Li2CaGeO4 (I-42m), Ca vacancy by r2SCAN with HSE06 band edges -> transition level above valence band (-1/-2) 1.89 eV, transition level below conduction band (-1/-2) 4.29 eV
baddeleyite (zirconia), Y_Zr–Cl_O center by PBE0 (remark: the host may rearrange around Cl_O–Y_Zr(+2)) -> transition level above valence band (+4/+2) 0.72 eV, transition level above valence band (+2/0) 1.11 eV
amorphous La2Hf2O7, F_i center, mean value for the sites sampled by HSE06 (remark: this method failed its lab check; a learned potential made the glass) -> transition level above valence band (0/-1) 0.92 eV, transition level below conduction band (0/-1) 4.41 eV
c-boron nitride, Vac_N–C_B center by r2SCAN (remark: C_B–v_N can rearrange into a lower defect) -> transition level above valence band (+2/+1) 1.96 eV, transition level above valence band (+1/0) 3.25 eV
AgZnPO4 (P21), Zn vacancy, site 2a at 0.48 0.69 0.17 by r2SCAN with HSE06 band edges (remark: further charges may be stable) -> transition level above valence band (-1/-2) 2.45 eV, transition level below conduction band (-1/-2) 1.44 eV
S3SiTl2 (#2), S_Tl center, Wyckoff site 2i, x = 0.06, y = 0.11, z = 0.17 by r2SCAN+rVV10 with HSE06 band edges -> transition level above valence band (+1/-1) 0.94 eV, transition level below conduction band (+1/-1) 1.70 eV
Ca4O5Sr (#12), O_i center by HSE06 -> transition level above valence band (0/-2) 3.32 eV, transition level below conduction band (0/-2) 1.84 eV
orthorhombic germanium monosulfide (#62), Al_Ge center by r2SCAN+rVV10 with HSE06 band edges -> transition level above valence band (+1/0) 0.79 eV, transition level below conduction band (+1/0) 0.90 eV, transition level above valence band (0/-1) 0.96 eV, transition level below conduction band (0/-1) 0.73 eV
GaMg2N4Sb (#31), Vac_Mg center by HSE06 (remark: further charges may be stable) -> transition level above valence band (+2/-1) 1.44 eV, transition level below conduction band (+2/-1) 1.20 eV, transition level above valence band (-1/-2) 1.79 eV, transition level below conduction band (-1/-2) 0.85 eV
C-type yttrium oxide, Si_Y–Ca_Y center by r2SCAN -> transition level above valence band (+1/0) 0.35 eV, transition level above valence band (0/-2) 4.25 eV
amorphous In2O3, S_O center, mean value for the sites sampled by r2SCAN (remark: the same calculation in HSE06 failed its lab check; a learned potential made the glass) -> transition level above valence band (+2/+1) 1.50 eV, transition level above valence band (+1/0) 0.41 eV, transition level above valence band (+2/0) 0.96 eV
La2MoO6 (#142), Mo_i center by HSE06 -> transition level above valence band (+1/0) 3.11 eV, transition level below conduction band (+1/0) 0.89 eV, transition level above valence band (0/-1) 3.65 eV, transition level below conduction band (0/-1) 0.35 eV
BaCaMgSbP (Cmc21), P vacancy by r2SCAN+rVV10 with HSE06 band edges -> transition level above valence band (+2/+1) 0.21 eV, transition level below conduction band (+2/+1) 1.09 eV, transition level above valence band (+1/0) 1.06 eV, transition level below conduction band (+1/0) 0.23 eV
Sc2CF2 (P-3m1), Sc vacancy by r2SCAN+rVV10 with HSE06 band edges -> transition level above valence band (-2/-3) 1.19 eV, transition level below conduction band (-2/-3) 0.67 eV
aluminum arsenide, Vac_Al–O_As center by HSE06 -> transition level above valence band (+1/0) 0.16 eV, transition level below conduction band (+1/0) 1.93 eV, transition level above valence band (0/-1) 0.72 eV, transition level below conduction band (0/-1) 1.37 eV, transition level above valence band (-1/-2) 1.07 eV, transition level below conduction band (-1/-2) 1.02 eV
Bi2O21S6 (#2), N_O center, Wyckoff site 2i, x = 0.27, y = 0.72, z = 0.44 by HSE06 -> transition level above valence band (+1/0) 0.85 eV, transition level below conduction band (+1/0) 5.17 eV, transition level above valence band (0/-1) 1.90 eV, transition level below conduction band (0/-1) 4.12 eV